Calculated properties

## trigonal O6 Sn1 Sr1 Te1 (space group P312)
r2SCAN meta-GGA results
formation energy of a surface O vacancy: 2.55 eV

## zinc-blende ZnSe (space group F-43m), Al on Zn's site next to Cl on Se's site
HSE06 hybrid DFT results
remark: the host may rearrange around Al_Zn–Cl_Se(0)
total magnetisation (charge state 0): 0 μ_B